Computed values

formula, symmetry, theory, result
CoRuS₄, P2₁/c, r²SCAN, nearest-neighbour spacing d(S–S) 2.19 Å; minimum cobalt–sulfur bond distance d_min 2.24 Å; minimum ruthenium–sulfur bond distance d_min 2.34 Å
Y₂CoF₈, C2/m, r²SCAN+U, minimum cobalt–fluorine bond distance d_min 1.94 Å; minimum yttrium–fluorine bond distance d_min 2.11 Å
C₁₈H₁₄N₄S₃, C2/c, r²SCAN+rVV10, minimum carbon–hydrogen bond distance d_min 1.08 Å; minimum carbon–nitrogen bond distance d_min 1.33 Å; nearest-neighbour spacing d(C–C) 1.37 Å; minimum nitrogen–sulfur bond distance d_min 1.63 Å; minimum carbon–sulfur bond distance d_min 1.71 Å
NaBaZr₂F₁₁, I4₁/a, r²SCAN, minimum zirconium–fluorine bond distance d_min 2.02 Å; minimum sodium–fluorine bond distance d_min 2.24 Å; minimum barium–fluorine bond distance d_min 2.67 Å